Calculated properties

When intermetallic Ti2Cu [I4/mmm, No. 139] is calculated with DFT (r2SCAN), the B0 is 134 GPa. When the tin sulfide SnS [P63mc, No. 186] is calculated with r2SCAN+rVV10, the absorptive part of the interband relative permittivity at 0.5 eV is 0.00, the absorptive part of the interband relative permittivity at 0.75 eV is 0.00, the absorptive part of the interband relative permittivity at 1 eV is 0.01, the absorptive part of the interband relative permittivity at 1.25 eV is 0.42, the absorptive part of the interband relative permittivity at 1.5 eV is 0.63 and the absorptive part of the interband relative permittivity at 2 eV is 1.9. When cubic aluminum(111) covered by hexagonal palladium silicide (11-21) is calculated with r2SCAN+rVV10, the work of separation is 2.59 J m-2, the minimum interfacial distance is 2.48 Å and the CPD is 0.921 eV. We ran r2SCAN+rVV10 on C12H18Br6 [P-1, No. 2] and found that its energy above the ground-state hull is 74 meV atom⁻¹, its atomisation energy per atom is 4.11 eV per atom and its density is 2.51 g cm⁻³. When the (001) surface of CrMoO4F [P4/nmm] (ending in CrO4F over 2 Mo) is calculated with r2SCAN+U, the local moment on the chromium atoms nearest the surface is 2.32 μ_B. We ran r2SCAN+rVV10 on melt-quenched amorphous Al2O3-SiO2 (molar ratio 69.5:30.5) (remark: a learned potential made the glass) and found that its Cahill-Pohl minimum thermal conductivity at room temperature is 1.4 W m-1 K-1, its high-temperature amorphous limit of thermal conductivity (Cahill–Pohl) is 1.8 W m-1 K-1, its longitudinal sound velocity is 7.59 km s⁻¹ and its shear wave speed is 4.16 km s⁻¹. When rhombohedral strontium orthovanadate (0001) covered by cubic yttrium monoselenide (100) is calculated with r2SCAN+rVV10, the minimum interfacial distance is 2.17 Å and the interface dipole potential step ΔV is 2.16 eV. We ran r2SCAN+D3(BJ) on the copper telluride Cu2Te [Cmcm, No. 63] and found that its cell volume per atom is 19 Å³/atom.